1. Pt2Si (I4/mmm): DFT-PBE B0 207 GPa
2. Al2CGe (P63/mmc): MACE-MPA-0 (machine-learned potential) B0 105 GPa
3. RbAgPo (Pnma): r2SCAN+rVV10 B0 31 GPa
4. Lu (P63/mmc): DFT-PBEsol B0 50 GPa; vs measured: bulk modulus = 47.6 GPa (hcp, 300 K)
5. TiNbC (titanium niobium carbide) (R3m): DFT-PBEsol B0 184 GPa
6. PbCdSe2 (lead cadmium selenide) (R-3m): DFT-PBEsol B0 62 GPa
7. CaCuSe2 (P4/mmm): SevenNet-l3i5 (machine-learned potential) B0 48 GPa
8. ZnTe (zinc telluride), +1.5% equibiaxial strain in (001): DFT-PBEsol B0 49 GPa; vs measured: unstrained ZnTe (zincblende, F-43m): bulk modulus = 51 GPa